First-principles data

The (211) surface of Ba3PbMgUO9 [P4/nmm] was studied in r²SCAN (remark: may be polar), where its surface energy γ equals 1.02 J m⁻².